DFT results

CaSn2F6 (calcium tin fluoride) [P-1, triclinic], Ho replacing Ca, under the most favorable growth conditions for the defect
functional: r2SCAN+rVV10 with HSE06 band edges
defect formation energy ΔHD,q (q = +1, EF = EV): -1.70 eV
defect formation energy ΔHD,q (q = 0, EF = EV): 1.48 eV
defect formation energy ΔHD,q (q = -1, EF = EV): 5.41 eV

YSbSe3 [P21/m], F on Se's site, site 2e at 0.1 0.25 0.66, in the growth that favours it most
functional: r2SCAN+rVV10 with HSE06 band edges
defect formation energy ΔHD,q (q = +1, EF = EV): 0.48 eV
defect formation energy ΔHD,q (q = 0, EF = EV): 1.27 eV
defect formation energy ΔHD,q (q = -1, EF = EV): 2.46 eV

Li4SeO5 [C2/c], Zn on Li's site, site 8f at 0.2 0.34 0.15, in the growth that favours it most
functional: r2SCAN with HSE06 band edges
remark: further charges may be stable
defect formation energy ΔHD,q (q = +1, EF = EV): -1.14 eV
defect formation energy ΔHD,q (q = 0, EF = EV): 2.25 eV
defect formation energy ΔHD,q (q = -1, EF = EV): 5.56 eV

Ba2BiInS5 (barium bismuth indium sulfide) [Cmc21, orthorhombic], La replacing Ba, lattice site 4a (0 0.13 0.37), growth environment most favourable for its incorporation
functional: r2SCAN+rVV10 with HSE06 band edges
defect formation energy ΔHD,q (q = +1, EF = EV): -1.18 eV
defect formation energy ΔHD,q (q = 0, EF = EV): 1.08 eV
defect formation energy ΔHD,q (q = -1, EF = EV): 3.50 eV

CdSiAsP [Cc, monoclinic], As vacancy, under the most favorable growth conditions for the defect
functional: r2SCAN with HSE06 band edges
defect formation energy ΔHD,q (q = -3, EF = EV): 6.96 eV

Ga4SnSb2Se [I-42m, tetragonal], Mn replacing Ga, under the most favorable growth conditions for the defect
functional: r2SCAN+rVV10 with HSE06 band edges
remark: further charges may be stable
defect formation energy ΔHD,q (q = 0, EF = EV): 1.43 eV
defect formation energy ΔHD,q (q = -1, EF = EV): 1.53 eV

BiGa2S4 (bismuth gallium sulfide) [P4/nnc, tetragonal], Cl replacing S, under the most favorable growth conditions for the defect
functional: r2SCAN with HSE06 band edges
remark: further charges may be stable
defect formation energy ΔHD,q (q = +1, EF = EV): -1.02 eV
defect formation energy ΔHD,q (q = -1, EF = EV): 3.48 eV

CdGeN2 (cadmium germanium nitride) [I-42d, tetragonal], Ge self-interstitial, in equilibrium with the host's decomposition products
functional: r2SCAN with HSE06 band edges
remark: further charges may be stable
defect formation energy ΔHD,q (q = +1, EF = EV): 4.10 eV
defect formation energy ΔHD,q (q = 0, EF = EV): 6.11 eV

antifluorite dimagnesium carbide, Sc replacing Mg, under the most favorable growth conditions for the defect
functional: r2SCAN with HSE06 band edges
defect formation energy ΔHD,q (q = +1, EF = EV): -0.84 eV
defect formation energy ΔHD,q (q = 0, EF = EV): 0.54 eV

AlICl6 [P21, monoclinic], Ti replacing Al, in equilibrium with the host's decomposition products
functional: r2SCAN+rVV10 with HSE06 band edges
defect formation energy ΔHD,q (q = +1, EF = EV): -0.06 eV
defect formation energy ΔHD,q (q = 0, EF = EV): 1.69 eV
defect formation energy ΔHD,q (q = -1, EF = EV): 3.11 eV

Ca2ZrO4 (calcium zirconium oxide) [Pbam, orthorhombic], H interstitial, under the most favorable growth conditions for the defect
functional: r2SCAN with HSE06 band edges
defect formation energy ΔHD,q (q = +1, EF = EV): -1.79 eV
defect formation energy ΔHD,q (q = -1, EF = EV): 5.28 eV

Sr2Bi2O2Se3 [C2/m, monoclinic], Pb replacing Bi, under the most favorable growth conditions for the defect
functional: r2SCAN with HSE06 band edges
defect formation energy ΔHD,q (q = 0, EF = EV): 0.64 eV
defect formation energy ΔHD,q (q = -1, EF = EV): 0.65 eV

SrMg2S3 [P-3m1], interstitial S, in the growth that favours it most
functional: r2SCAN with HSE06 band edges
defect formation energy ΔHD,q (q = +2, EF = EV): 0.34 eV
defect formation energy ΔHD,q (q = +1, EF = EV): 0.40 eV
defect formation energy ΔHD,q (q = 0, EF = EV): 0.95 eV
defect formation energy ΔHD,q (q = -2, EF = EV): 8.64 eV

LaTmO3 (lanthanum thulium oxide) [Pnma, orthorhombic], La self-interstitial, under the most favorable growth conditions for the defect
functional: r2SCAN with HSE06 band edges
remark: further charges may be stable
defect formation energy ΔHD,q (q = +3, EF = EV): -6.39 eV
defect formation energy ΔHD,q (q = +2, EF = EV): -2.02 eV
defect formation energy ΔHD,q (q = +1, EF = EV): 2.32 eV
defect formation energy ΔHD,q (q = 0, EF = EV): 6.83 eV
defect formation energy ΔHD,q (q = -1, EF = EV): 11.52 eV
defect formation energy ΔHD,q (q = -2, EF = EV): 17.29 eV

cubic barium stannate [Pm-3m, cubic], antisite Sn on the Ba sublattice, under the most favorable growth conditions for the defect
functional: r2SCAN with HSE06 band edges
remark: further charges may be stable
defect formation energy ΔHD,q (q = +2, EF = EV): -1.77 eV
defect formation energy ΔHD,q (q = +1, EF = EV): -0.21 eV
defect formation energy ΔHD,q (q = 0, EF = EV): 1.22 eV

Ga3AlP4 (gallium aluminum phosphide) [I-42m, tetragonal], Ga vacancy, 4d site at (0, 0.5, 0.25), at the chemical potential limit giving the lowest defect formation energy
functional: r2SCAN with HSE06 band edges
defect formation energy ΔHD,q (q = +3, EF = EV): 1.55 eV
defect formation energy ΔHD,q (q = +2, EF = EV): 2.15 eV
defect formation energy ΔHD,q (q = +1, EF = EV): 2.49 eV
defect formation energy ΔHD,q (q = 0, EF = EV): 3.85 eV
defect formation energy ΔHD,q (q = -1, EF = EV): 4.66 eV
defect formation energy ΔHD,q (q = -2, EF = EV): 5.48 eV

BiSb3O9 [P21/m, monoclinic], Si replacing Sb, 4f site at (0.47, 0.01, 0.7), in equilibrium with the decomposition phases
functional: r2SCAN with HSE06 band edges
defect formation energy ΔHD,q (q = 0, EF = EV): 2.92 eV
defect formation energy ΔHD,q (q = -1, EF = EV): 4.08 eV

Zn2GaO2N [Cmc21, orthorhombic], Ni replacing Zn, in equilibrium with the host's decomposition products
functional: r2SCAN with HSE06 band edges
remark: further charges may be stable
defect formation energy ΔHD,q (q = +1, EF = EV): 1.56 eV
defect formation energy ΔHD,q (q = 0, EF = EV): 2.74 eV

enargite-type copper thiophosphate, Cd replacing Cu, lattice site 2a (0 0.15 0), growth environment most favourable for its incorporation
functional: r2SCAN with HSE06 band edges
defect formation energy ΔHD,q (q = +1, EF = EV): 0.12 eV

Hg3Se2Cl2 [I213], Hg on Se's site, in the growth that favours it most
functional: r2SCAN+rVV10 with HSE06 band edges
defect formation energy ΔHD,q (q = +2, EF = EV): -2.05 eV
defect formation energy ΔHD,q (q = +1, EF = EV): -0.26 eV
defect formation energy ΔHD,q (q = 0, EF = EV): 1.17 eV
defect formation energy ΔHD,q (q = -1, EF = EV): 3.96 eV
defect formation energy ΔHD,q (q = -2, EF = EV): 6.33 eV
defect formation energy ΔHD,q (q = -3, EF = EV): 9.39 eV

Sr4Zr3TiO12 [P-1], Ti vacancy, in the growth that favours it most
functional: r2SCAN with HSE06 band edges
defect formation energy ΔHD,q (q = +4, EF = EV): 2.04 eV
defect formation energy ΔHD,q (q = +3, EF = EV): 2.26 eV
defect formation energy ΔHD,q (q = +1, EF = EV): 4.92 eV
defect formation energy ΔHD,q (q = 0, EF = EV): 6.09 eV
defect formation energy ΔHD,q (q = -1, EF = EV): 7.99 eV
defect formation energy ΔHD,q (q = -2, EF = EV): 9.65 eV

TiSnO4 (titanium tin oxide) [I41md, tetragonal], Cl replacing O, 8b position, fractional coordinates 0, 0.2, 0.24, optimal growth conditions for forming the defect
functional: r2SCAN with HSE06 band edges
remark: further charges may be stable
defect formation energy ΔHD,q (q = 0, EF = EV): 2.72 eV

CaMg3GeN4 [Cm, monoclinic], Al replacing Mg, Wyckoff position 2a at (0.79, 0, 0.15), chemical potentials set by the host's decomposition phases
functional: r2SCAN with HSE06 band edges
defect formation energy ΔHD,q (q = +1, EF = EV): -1.09 eV
defect formation energy ΔHD,q (q = 0, EF = EV): 1.21 eV
defect formation energy ΔHD,q (q = -1, EF = EV): 3.79 eV

In6WO12 (indium tungsten oxide) [R-3, rhombohedral], Cl replacing O, Wyckoff site 18f, x = 0.02, y = 0.18, z = 0.88, optimal growth conditions for forming this defect
functional: r2SCAN with HSE06 band edges
remark: further charges may be stable
defect formation energy ΔHD,q (q = +1, EF = EV): -1.29 eV
defect formation energy ΔHD,q (q = 0, EF = EV): 2.22 eV

RuAsSe [P21, monoclinic], Sb replacing Se, lattice site 2a (0.35 0.88 0.88), growth environment most favourable for its incorporation
functional: r2SCAN with HSE06 band edges
remark: further charges may be stable
defect formation energy ΔHD,q (q = 0, EF = EV): 1.32 eV
defect formation energy ΔHD,q (q = -1, EF = EV): 1.34 eV

ThNI [P4/nmm], I vacancy, in the growth that favours it most
functional: r2SCAN+rVV10 with HSE06 band edges
remark: further charges may be stable
defect formation energy ΔHD,q (q = +1, EF = EV): -1.71 eV
defect formation energy ΔHD,q (q = 0, EF = EV): 1.02 eV
defect formation energy ΔHD,q (q = -1, EF = EV): 4.45 eV

CoPSe (cobalt phosphoselenide) [Pbca, orthorhombic], F replacing Se, under the most favorable growth conditions for the defect
functional: r2SCAN with HSE06 band edges
remark: further charges may be stable
defect formation energy ΔHD,q (q = +1, EF = EV): 1.40 eV
defect formation energy ΔHD,q (q = 0, EF = EV): 2.52 eV

Ge(TeO3)2 [P21/c], Sb on Te's site, in the growth that favours it most
functional: r2SCAN with HSE06 band edges
remark: further charges may be stable
defect formation energy ΔHD,q (q = +1, EF = EV): 1.04 eV
defect formation energy ΔHD,q (q = 0, EF = EV): 1.63 eV
defect formation energy ΔHD,q (q = -1, EF = EV): 3.74 eV

BiBO3 (bismuth orthoborate) [P21/c, monoclinic], B vacancy, under the most favorable growth conditions for the defect
functional: r2SCAN with HSE06 band edges
defect formation energy ΔHD,q (q = +2, EF = EV): 1.87 eV
defect formation energy ΔHD,q (q = +1, EF = EV): 2.57 eV
defect formation energy ΔHD,q (q = 0, EF = EV): 4.00 eV
defect formation energy ΔHD,q (q = -1, EF = EV): 5.08 eV
defect formation energy ΔHD,q (q = -2, EF = EV): 6.66 eV

NaErO2 (sodium erbium oxide) [C2/c, monoclinic], Cr replacing Er, site 4e, (x, y, z) = (0, 0.31, 0.25), μ limit with the lowest defect E_form
functional: r2SCAN with HSE06 band edges
defect formation energy ΔHD,q (q = +3, EF = EV): -2.47 eV
defect formation energy ΔHD,q (q = +2, EF = EV): -1.92 eV
defect formation energy ΔHD,q (q = +1, EF = EV): -0.80 eV
defect formation energy ΔHD,q (q = 0, EF = EV): 1.02 eV
defect formation energy ΔHD,q (q = -1, EF = EV): 5.55 eV
defect formation energy ΔHD,q (q = -2, EF = EV): 11.27 eV

rutile titanium dioxide [P42/mnm, tetragonal], Mn replacing Ti, under the most favorable growth conditions for the defect
functional: r2SCAN with HSE06 band edges
defect formation energy ΔHD,q (q = +3, EF = EV): -0.36 eV
defect formation energy ΔHD,q (q = +2, EF = EV): 0.27 eV

Cu2GaBS4 [I-4, tetragonal], Mg replacing Ga, under the most favorable growth conditions for the defect
functional: r2SCAN with HSE06 band edges
defect formation energy ΔHD,q (q = 0, EF = EV): 1.15 eV
defect formation energy ΔHD,q (q = -1, EF = EV): 1.27 eV